Calculated properties

C3H3N7S3 (#2); r2SCAN+D3(BJ) (remark: doubtful); unit-cell edge length b 9.341 Å